Q: What does WC give for LaO (space group Fm-3m)?
A: The unit-cell volume (8 atoms) is 133.8 Å³.

Task: estimate the r²SCAN result for Ti3Co3GeSi2 (space group P-62m).
Answer: unit cell volume 117.1 Å³ and number of atoms in the cell 9

Task: estimate the MACE-MPA-0 (machine-learned potential) result for ordered Mg0.5Hg0.25Zn0.25S (space group Cm).
Answer: unit cell volume 373.2 Å³ and number of atoms in the cell 16

Q: What does DFT-LDA give for SnSi5C6 (space group P-4m2)?
A: The conventional cell volume is 131.7 Å³, the number of formula units Z is 1 and the volume per atom is 10.98 Å³.

Task: estimate the SevenNet-0 (machine-learned potential) result for Co4PtNi8 (space group C2/m).
Answer: conventional cell volume 293.9 Å³ and number of atoms in the cell 26

Task: estimate the HSEsol result for CeRhAs (space group Pnma).
Answer: unit-cell volume (12 atoms) 247.3 Å³ and volume per atom 20.61 Å³

Q: What does r²SCAN give for Sc7GaN7 (space group P3m1)?
A: The conventional cell volume (15 atoms) is 177.9 Å³.

Task: estimate the DFT-LDA result for AlGaB2P4 (space group P-42m).
Answer: unit cell volume 122.2 Å³, number of atoms in the cell 8 and volume per atom 15.27 Å³

Q: What does MACE-MPA-0 (machine-learned potential) give for ordered MgTe0.5Se0.5 (space group P-4m2)?
A: The unit-cell volume is 121.6 Å³, the number of atoms in the cell is 4 and the volume per atom is 30.40 Å³.

Task: estimate the EAM (force field) result for Fe3Ni5 (space group P2/m).
Answer: unit cell volume (Z = 1) 89.15 Å³ and volume per atom 11.14 Å³

Task: estimate the r²SCAN result for CsK2RuO4 (space group P-1).
Answer: volume of the unit cell 300.6 Å³ and number of formula units Z 2

Task: estimate the HSE result for CdS (cadmium sulfide) (space group Pmmn).
Answer: unit cell volume (12 atoms) 334.8 Å³